Simulation summary

Ga2PAs (Cm) | SCAN | volume of the conventional unit cell: 514.3 Å³ | number of atoms in the cell: 24
Nb2O5 (Pmmn) | r2SCAN | unit cell volume (14 atoms): 196.2 Å³ | volume per atom: 14.01 Å³
In4AsSe3 (Pm-3m) | r2SCAN | unit cell volume (Z = 1): 195.4 Å³
CuZnS2 (P-4m2) | PET-OMat-S (machine-learned potential) | volume of the unit cell (Z = 1): 75.68 Å³